{"formula": "LaCuOS", "sg": "#129", "case": "O on the S site (O_S), in the growth limit that most favours this defect", "xc": "r²SCAN with HSE06 band edges", "formation energy at the VBM for charge state 0 [eV]": 1.69, "formation energy at the VBM for charge state -1 [eV]": 3.65, "formation energy at the VBM for charge state -2 [eV]": 5.38}
{"formula": "IrSbS", "sg": "#61", "case": "Br-on-S substitution (Br_S), in the growth limit that most favours this defect", "xc": "r²SCAN with HSE06 band edges", "remark": "further charges may be stable", "formation energy at the VBM for charge state +1 [eV]": 0.54, "formation energy at the VBM for charge state 0 [eV]": 2.51}
{"formula": "GaTeF", "sg": "#6", "case": "H at an interstitial site (H_i), in the growth limit that most favours this defect", "xc": "r²SCAN+rVV10 with HSE06 band edges", "formation energy at the VBM for charge state -1 [eV]": 3.80}
{"formula": "BiSbTe3", "sg": "#160", "case": "vanadium-on-Sb substitution, in the growth limit that most favours this defect", "xc": "r²SCAN+rVV10 with HSE06 band edges", "formation energy at the VBM for charge state 0 [eV]": 0.55, "formation energy at the VBM for charge state -1 [eV]": 0.62}
{"formula": "K6Na3GaSb4", "sg": "P63/mmc", "case": "Si on Ga's site, in the growth that favours it most", "xc": "r²SCAN+rVV10 with HSE06 band edges", "formation energy at the VBM for charge state +1 [eV]": -0.58}
{"formula": "Ag6Mo10O33", "sg": "P-1", "case": "Mo vacancy, site 2i at 0.18 -0.0 0.68, in equilibrium with the phases into which the crystal would decompose", "xc": "r²SCAN with HSE06 band edges", "remark": "further charges may be stable", "formation energy at the VBM for charge state 0 [eV]": 5.89, "formation energy at the VBM for charge state -1 [eV]": 6.50, "formation energy at the VBM for charge state -2 [eV]": 7.33, "formation energy at the VBM for charge state -3 [eV]": 9.45, "formation energy at the VBM for charge state -4 [eV]": 11.86, "formation energy at the VBM for charge state -5 [eV]": 14.91}
{"formula": "AgZn3GaS5", "sg": "#1", "case": "S-site vacancy (V_S), Wyckoff position 1a at (0.1, 0.13, 0.4), chemical potentials most favourable to the defect", "xc": "r²SCAN with HSE06 band edges", "remark": "further charges may be stable", "formation energy at the VBM for charge state +2 [eV]": 0.13, "formation energy at the VBM for charge state +1 [eV]": 1.54, "formation energy at the VBM for charge state 0 [eV]": 2.12, "formation energy at the VBM for charge state -1 [eV]": 4.70, "formation energy at the VBM for charge state -2 [eV]": 7.21}
{"formula": "Ag2CdO4", "sg": "#88", "case": "Li-on-Cd substitution (Li_Cd), in equilibrium with the host's decomposition products", "xc": "r²SCAN with HSE06 band edges", "formation energy at the VBM for charge state +1 [eV]": 1.71, "formation energy at the VBM for charge state -1 [eV]": 3.02}
{"formula": "C8H4F3N", "sg": "#14", "case": "H-site vacancy (V_H), 4e site (0.1, 0.15, 0.89), in equilibrium with the decomposition products of the host", "xc": "r²SCAN+rVV10 with HSE06 band edges", "formation energy at the VBM for charge state +1 [eV]": -0.79, "formation energy at the VBM for charge state 0 [eV]": 1.57, "formation energy at the VBM for charge state -1 [eV]": 5.99}
{"formula": "Ba2BN2F", "sg": "#62", "case": "B-site vacancy (V_B), in the growth limit that most favours this defect", "xc": "r²SCAN with HSE06 band edges", "formation energy at the VBM for charge state +3 [eV]": -2.34, "formation energy at the VBM for charge state +2 [eV]": -2.21, "formation energy at the VBM for charge state +1 [eV]": -1.17, "formation energy at the VBM for charge state 0 [eV]": 1.20, "formation energy at the VBM for charge state -1 [eV]": 3.78, "formation energy at the VBM for charge state -2 [eV]": 7.33}
{"formula": "ordered Mg0.5Hg0.25Cd0.25S", "sg": "#121", "case": "Cd-site vacancy (V_Cd), in the growth limit that most favours this defect", "xc": "r²SCAN with HSE06 band edges", "remark": "further charges may be stable", "formation energy at the VBM for charge state +4 [eV]": 0.54, "formation energy at the VBM for charge state +3 [eV]": 0.56, "formation energy at the VBM for charge state +2 [eV]": 0.83, "formation energy at the VBM for charge state 0 [eV]": 2.31, "formation energy at the VBM for charge state -1 [eV]": 3.44, "formation energy at the VBM for charge state -2 [eV]": 4.91}
{"formula": "Sr7Zr(BO3)6", "sg": "#148", "case": "Li-on-Sr substitution (Li_Sr), at (0.04, 0.46, 0.32), Wyckoff 18f, defect E_form minimized over allowed chemical potentials", "xc": "r²SCAN with HSE06 band edges", "remark": "further charges may be stable", "formation energy at the VBM for charge state 0 [eV]": 1.58, "formation energy at the VBM for charge state -1 [eV]": 3.34}
{"formula": "AgCuCdGeSe4", "sg": "#82", "case": "Nd-on-Cd substitution (Nd_Cd), in the growth limit that most favours this defect", "xc": "r²SCAN+rVV10 with HSE06 band edges", "formation energy at the VBM for charge state +1 [eV]": 0.88, "formation energy at the VBM for charge state 0 [eV]": 1.69, "formation energy at the VBM for charge state -1 [eV]": 3.17}
{"formula": "Ti3SnO7", "sg": "P21/m", "case": "O vacancy, site 2e at 0.34 0.25 0.45, in the growth that favours it most", "xc": "r²SCAN with HSE06 band edges", "remark": "further charges may be stable; By its imaginary polar vibration the perfect crystal would distort at 0 K, and these numbers are for the undistorted form", "formation energy at the VBM for charge state +2 [eV]": -2.25, "formation energy at the VBM for charge state +1 [eV]": -0.17, "formation energy at the VBM for charge state 0 [eV]": 1.67}
{"formula": "BaCuScS3", "sg": "#63", "case": "S-site vacancy (V_S), at (0, 0.37, 0.55), Wyckoff 8f, defect E_form minimized over allowed chemical potentials", "xc": "r²SCAN with HSE06 band edges", "remark": "further charges may be stable", "formation energy at the VBM for charge state +2 [eV]": 0.06, "formation energy at the VBM for charge state +1 [eV]": 1.20, "formation energy at the VBM for charge state 0 [eV]": 2.52}
{"formula": "huntite (CaMg3(CO3)4)", "case": "Mg on the Ca site (Mg_Ca), in the growth limit that most favours this defect", "xc": "r²SCAN with HSE06 band edges", "remark": "further charges may be stable", "formation energy at the VBM for charge state 0 [eV]": 0.74}
{"formula": "K4ZnAs2", "sg": "#166", "case": "Zn on the As site (Zn_As), in the growth limit that most favours this defect", "xc": "r²SCAN+rVV10 with HSE06 band edges", "formation energy at the VBM for charge state +2 [eV]": 0.97, "formation energy at the VBM for charge state +1 [eV]": 0.77, "formation energy at the VBM for charge state 0 [eV]": 1.46, "formation energy at the VBM for charge state -1 [eV]": 3.06}
{"formula": "ordered Mg0.5Zn0.5O", "sg": "#166", "case": "O self-interstitial (O_i), in the growth limit that most favours this defect", "xc": "r²SCAN with HSE06 band edges", "remark": "further charges may be stable", "formation energy at the VBM for charge state 0 [eV]": 3.38, "formation energy at the VBM for charge state -1 [eV]": 7.40, "formation energy at the VBM for charge state -2 [eV]": 11.03}
{"formula": "Ca2V2O7", "sg": "#12", "case": "Ca self-interstitial (Ca_i), in the growth limit that most favours this defect", "xc": "r²SCAN with HSE06 band edges", "formation energy at the VBM for charge state +2 [eV]": -4.55, "formation energy at the VBM for charge state +1 [eV]": -1.01}
{"formula": "LaZn3As3", "sg": "#62", "case": "As self-interstitial (As_i), in the growth limit that most favours this defect", "xc": "r²SCAN with HSE06 band edges", "formation energy at the VBM for charge state +1 [eV]": 1.87, "formation energy at the VBM for charge state -1 [eV]": 2.50}
{"formula": "Sr2ZnO3", "sg": "#62", "case": "Zn-site vacancy (V_Zn), in the growth limit that most favours this defect", "xc": "r²SCAN with HSE06 band edges", "remark": "further charges may be stable", "formation energy at the VBM for charge state +4 [eV]": 2.12, "formation energy at the VBM for charge state +3 [eV]": 2.07, "formation energy at the VBM for charge state +2 [eV]": 1.67, "formation energy at the VBM for charge state +1 [eV]": 2.14, "formation energy at the VBM for charge state 0 [eV]": 2.84, "formation energy at the VBM for charge state -1 [eV]": 3.44}
{"formula": "Bi3In5S12", "sg": "C2/m", "case": "interstitial S, in the growth that favours it most", "xc": "r²SCAN with HSE06 band edges", "remark": "further charges may be stable", "formation energy at the VBM for charge state +5 [eV]": -3.26, "formation energy at the VBM for charge state +4 [eV]": -2.88, "formation energy at the VBM for charge state +3 [eV]": -2.00, "formation energy at the VBM for charge state +2 [eV]": -1.39, "formation energy at the VBM for charge state 0 [eV]": 1.39, "formation energy at the VBM for charge state -2 [eV]": 5.55}
{"formula": "Cu2BeSiSe4", "sg": "#121", "case": "Be on the Si site (Be_Si), in the growth limit that most favours this defect", "xc": "r²SCAN with HSE06 band edges", "remark": "further charges may be stable", "formation energy at the VBM for charge state 0 [eV]": 1.47, "formation energy at the VBM for charge state -1 [eV]": 1.59, "formation energy at the VBM for charge state -2 [eV]": 2.08}
{"formula": "anti-CdCl2-type Cs2O", "case": "Tm-on-Cs substitution (Tm_Cs), in the growth limit that most favours this defect", "xc": "r²SCAN+rVV10 with HSE06 band edges", "remark": "further charges may be stable", "formation energy at the VBM for charge state +2 [eV]": -1.44, "formation energy at the VBM for charge state 0 [eV]": 1.68}